- Cs2CaZnAs2 (P-4m2): PBEsol cell volume 186.1 Å³, number of formula units Z 1
- AgIn2SbTe2 (Cmc21): PET-MAD-S 1.6+D3(BJ) (machine-learned potential) unit cell volume (Z = 4) 816.5 Å³, volume per atom 34.02 Å³
- Sr2MgMn2P2O2 (P-3m1): r2SCAN unit-cell volume 172.7 Å³, number of atoms in the cell 9
- Co2B (I4/mcm): AM05 conventional cell volume (12 atoms) 100.1 Å³
- In2AsSb (P-4m2): PET-OMAD-S (machine-learned potential) volume of the unit cell 125.4 Å³, number of formula units Z 1
- MnReBr6 (Imm2): r²SCAN+U+rVV10 unit cell volume (32 atoms) 920.0 Å³, volume per atom 28.75 Å³
- RuNiSi4 (R-3m): PBE volume of the conventional unit cell (hexagonal axes) 258.2 Å³, number of formula units Z 3
- Ag3SbO4 (P4122): r2SCAN unit cell volume (32 atoms) 446.4 Å³, volume per atom 13.95 Å³
- LaRh3B2 (P6/mmm): r2SCAN unit-cell volume (6 atoms) 81.78 Å³, volume per atom 13.63 Å³
- CaCdC2O6 (R-3): PBEsol+D3 unit cell volume (hexagonal axes, Z = 3) 349.3 Å³
- Ba2TeH2 (I4/mmm): r2SCAN unit cell volume 270.1 Å³, number of formula units Z 2
- Fe2WO6 (I41/amd): PBE volume of the unit cell (Z = 4) 907.9 Å³